First-principles data

DFT-HSE06 run on MnCrSbF6 in C2/c, no. 15 finished: magnitude of the largest Mn magnetic moment within atomic spheres = 4.24 μ_B, magnitude of the largest Cr magnetic moment within atomic spheres = 3.07 μ_B, magnitude of the largest Sb magnetic moment within atomic spheres = 0.19 μ_B
DFT-r2SCAN run on BaSr5SSe3Te2 in Cm, no. 8, -2.4% uniaxial strain along [100] finished: V/N = 33.0 Å3/atom
r2SCAN+rVV10 and r2SCAN run on InGaSeS in P-3m1, no. 164 finished: mean LO phonon frequency ωLO = 33 meV
r2SCAN + spin-orbit coupling run on LiAsF6·3H2O in P63mc, no. 186, electrons finished: thermoelectric power at 300 K and a carrier density of 1e+18 cm⁻³ = -490 uV/K, thermoelectric power at 300 K and a carrier density of 1e+19 cm⁻³ = -295 uV/K, thermoelectric power at 300 K and a carrier density of 1e+20 cm⁻³ = -122 uV/K, thermoelectric power at 300 K and a carrier density of 1e+21 cm⁻³ = -29 uV/K
DFT-HSE06 run on RhV2Se4 in C2/m, no. 12 finished: computed band gap Eg = 0.00 eV
DFT-HSE06 run on Cs2AcLaS4 in P2/m, no. 10 finished: average nearest-neighbor distance around S (CN = 3) = 2.969 angstrom
DFT-r2SCAN run on KGaCr2O8 in C2/m finished: largest ωLO among the polar modes = 1048 cm-1
DFT-HSE06 run on RbGd2Ag3Te5 in Cmcm, no. 63 finished: computed band gap Eg = 1.54 eV
DFT-PBEsol run on Pb5Si3 in Cm, no. 8, on the lattice of Sn5Si3 (remark: without LO-TO splitting) finished: highest optical phonon frequency at Γ = 340 cm-1
r2SCAN+U run on Mn3CrO2F4 in Ibca, no. 73 finished: E_f = -2.47 eV per atom
r2SCAN+rVV10 run on Bi(HSeO3)(SeO3) in Cc finished: lattice vibrational free energy at 50 K = 87 meV per atom, lattice vibrational free energy at 100 K = 84 meV per atom, lattice vibrational free energy at 200 K = 71 meV per atom, lattice vibrational free energy at 298 K = 51 meV per atom, lattice vibrational free energy at 600 K = -44 meV per atom, lattice vibrational free energy at 1000 K = -223 meV per atom
DFT (LDA) run on KBiF4 in P4/mmm, no. 123 finished: G_VRH = 29.25 GPa, VRH Young's modulus = 77.37 GPa, elastic constant C11 = 136.2 GPa, elastic constant C12 = 55.39 GPa, elastic constant C13 = 46.60 GPa
DFT-r2SCAN run on amorphous Ti60Al31Hf9 oxide (remark: a learned potential made the glass) finished: zero-frequency dielectric constant = 19.890
r2SCAN+rVV10 run on GeBi2Te4 on HfSe2 finished: interlayer adhesion energy = 14.08 meV/Å², d_interlayer = 3.515 angstrom, interfacial dipole shift = -0.114 eV
DFT-r2SCAN run on BaSrMnSe3 in Pnma, no. 62 finished: magnetic ordering temperature in the mean-field approximation = 167 K, Weiss constant θ = -204 K, width of the magnon spectrum = 19 meV, spin-wave velocity along the fastest direction = 12 km/s, smallest spin wave velocity = 1.4 km/s
rVV10 run on CoTeCl in C2/m, no. 12 (remark: doubtful) finished: direction-averaged hole mass mh (harmonic mean) = 1.917 mₑ
r2SCAN+rVV10 run on BaPbI in R-3m, no. 166 finished: V/N = 43.4 Å3/atom
DFT-r2SCAN run on Sr2ZnIrO6 in P-1, no. 2 finished: modulus of the zinc nuclear quadrupole coupling e²Qq/h = 3.89 MHz, highest pure quadrupole resonance frequency of zinc = 1.17 MHz
r2SCAN+rVV10 run on amorphous niobium hafnium zirconium oxide (Hf/(Nb+Hf+Zr) = 0.33, Zr/(Nb+Hf+Zr) = 0.28) (remark: a learned potential made the glass) finished: specific heat capacity in the harmonic approximation at 100 K = 0.154 kJ/(kg K), specific heat capacity in the harmonic approximation at 150 K = 0.235 kJ/(kg K), specific heat capacity in the harmonic approximation at 200 K = 0.299 kJ/(kg K), specific heat capacity in the harmonic approximation at 250 K = 0.347 kJ/(kg K), specific heat capacity in the harmonic approximation at 300 K = 0.382 kJ/(kg K), specific heat capacity in the harmonic approximation at 400 K = 0.427 kJ/(kg K)
r2SCAN+rVV10 run on Rb2Ce2HfS6 in C2/m, no. 12 finished: energy above the hull (EAH) = 32 meV per atom, E_coh per atom = 5.25 eV per atom, density = 4.17 g/cm^3, formation energy per atom including spin-orbit coupling = -2.011 eV per atom
DFT-r2SCAN run on SrCa2 in P4/nmm, no. 129 finished: Fermi-level DOS projected onto Sr 4d orbitals (per eV per Sr atom) = 1.02, Fermi-level DOS projected onto Ca 3d orbitals (per eV per Ca atom) = 0.67
DFT-r2SCAN run on MgZrAl2 in P4/mmm finished: average imaginary part of the interband relative permittivity (800–2500 nm) = 18
r2SCAN+rVV10 with HSE06 band edges run on hexagonal MoTe2(0001) with a BeS(111)B overlayer finished: valence band offset ΔEv (positive if lower in the substrate) = -1.17 eV, conduction band offset ΔEc (positive if lower in the substrate) = 1.70 eV
DFT-PBEsol run on CdPb3S3Se in Pmmm, no. 47 finished: lowest zone-center optical phonon frequency (negative if imaginary) = 23.38 cm-1
r2SCAN+rVV10 run on amorphous titanium lanthanum oxide (La/(Ti+La) = 0.34) (remark: a learned potential made the glass; this method failed its lab check; its conductivities tend to be low) finished: thermal conductivity (Allen-Feldman, 600 K) = 1.05 W/m-K
r2SCAN+rVV10 and r2SCAN run on Zn2In2S5 in R3m finished: Fröhlich coupling constant α for electrons = 0.482, electron-polaron binding energy Eb = 16 meV, polaron-renormalized electron effective mass = 0.18 mₑ
r2SCAN+U run on Ba2LaFeO6 in Fm-3m, no. 225 finished: conduction-band effective mass = 1.20 mₑ
DFT-r2SCAN run on MgPtTeO6 in P-31c, no. 163 finished: Mg-site Vzz = -0.065 ×10²¹ V/m², Mg-site field-gradient asymmetry parameter = 0.00, modulus of the magnesium nuclear quadrupole coupling e²Qq/h = 0.314 MHz, highest pure quadrupole resonance frequency of magnesium = 0.094 MHz, Te-site Vzz = 6.87 ×10²¹ V/m², Te-site field-gradient asymmetry parameter = 0.00
r2SCAN+U+rVV10 run on MnIBr in P21/c, no. 14 finished: E_f = -1.04 eV per atom
DFT-r2SCAN run on ZrPdNiSi2 in I-4m2, no. 119 finished: V/N = 14.7 Å3/atom
DFT-r2SCAN run on ZrPd3Zn2 in P-3m1, no. 164 finished: average QTAIM charge of Zr = 1.76 e, average QTAIM charge of Pd = -0.80 e, average QTAIM charge of Zn = 0.31 e
HSE06+D3(BJ) run on Au2BrI in P-421m, no. 113, at 0.5 GPa (remark: without LO-TO splitting) finished: highest optical phonon frequency at Γ = 242 cm-1